Computed values

Within DFT-r2SCAN, Ga₃In₆Ag (No. 14) is found to have a mean Bader effective charge QB of Ag of -0.46 e, a mean Bader effective charge QB of In of 0.17 e and a mean Bader effective charge QB of Ga of -0.19 e.
As on Ga's site in Ga8SbAs7 (F-43m) (site 16e at 0.13 0.13 0.13) was studied in DFT-HSE06 (remark: further charges may be stable), where its transition level ε(+/2+) measured from the VBM equals 0.36 eV, its transition level ε(+/2+) measured down from the CBM equals 0.55 eV, its transition level ε(0/+) measured from the VBM equals 0.69 eV and its transition level ε(0/+) measured down from the CBM equals 0.22 eV.
Within DFT-r2SCAN, SnScAgS₃ (No. 62) is found to have a distance between the nearest silver and sulfur atoms of 2.47 angstrom, a distance between the nearest tin and sulfur atoms of 2.56 angstrom and a distance between the nearest scandium and sulfur atoms of 2.57 angstrom.
PdPt₅ (No. 65) was studied in MACE-MPA-0 (machine-learned potential), where its Hill-averaged shear modulus GH equals 54.68 GPa, its E_Hill equals 152.2 GPa, its Poisson's ratio (Hill) equals 0.392, its vL (polycrystal) equals 4.005 km/s, its isotropic aggregate VS equals 1.688 km/s and its elastic-constant Debye temperature TD equals 227.4 K.
Within DFT-r2SCAN, Hf4PdGa (I422) is found to have a volume of 20 Å3/atom.
Within DFT-r2SCAN, La2PdCuGe4 (Amm2) is found to have a N(EF) of 0.34 per eV per atom.
CaRb₂H₄ (No. 139) was studied in DFT-r2SCAN, where its Bader volume averaged over Rb sites equals 30.8 Å³, its Bader volume averaged over Ca sites equals 14.3 Å³ and its Bader volume averaged over H sites equals 17.8 Å³.
Within DFT-r2SCAN, Hf4C2SbS (P-6m2) is found to have a L* value of 77, an a* (CIELAB colour) of 3, a CIELAB yellow-blue coordinate b* of 8 and a chroma C* of 8.
A missing Mg atom in Mg₂Si₂AsP₃ (No. 5) (in the growth that favours it most) was studied in r2SCAN with HSE06 band edges, where its defect formation energy at mid-gap equals 2.48 eV.
Within HISS, CrTaN (No. 129) (on the lattice of ZrCrN) is found to have a density of electronic states g(E) within roughly 0.2 eV on either side of the Fermi level of 0.312 states/eV per atom.
Within DFT-r2SCAN, Mn₄Co₄Si₇PN₁₆ (No. 81) is found to have a theoretical density of 4.60 g cm⁻³, an E_compound − E_competing phases of 50 meV/atom, an E_coh of 5.32 eV/atom and an electronic DOS g(EF) of 0.26 per eV per atom.
Within DFT-r2SCAN, In₂Ag₂Mg (No. 59) is found to have a ΔHf of -0.1 eV/atom.
Co₂Mg₄Sc₅ (No. 55) was studied in DFT-r2SCAN, where its Vzz(Co) equals 3.27 ×10²¹ V/m², its Co quadrupolar asymmetry parameter ηQ equals 0.64, its modulus of the cobalt nuclear quadrupole coupling e²Qq/h equals 33.2 MHz and its frequency of the uppermost Co NQR line equals 6.82 MHz.
Within DFT-r2SCAN, GaCoY₂ (No. 11) is found to have an Y-4d N(EF) per eV per Y atom of 0.70, a Co-3d N(EF) per eV per Co atom of 0.51, a Ga-4s N(EF) per eV per Ga atom of 0.021 and a Ga-4p N(EF) per eV per Ga atom of 0.60.
Within DFT-r2SCAN, Sc₅Y (No. 8) is found to have an Y atomic magnetic moment μ(Y) of 0.32 μ_B.
Cu₂AgF₈ (No. 14) was studied in r2SCAN shifted to the HSE06 gap, where its theoretical onset energy in excess of the band gap Eg equals 0.03 eV, its E_onset (direct absorption, α = 10/μm) equals 2.88 eV, its α at 589 nm (direct transitions only) equals 0.00 per μm and its η_max of an ideal 0.5 μm thick solar cell (direct transitions only) equals 10.5 %.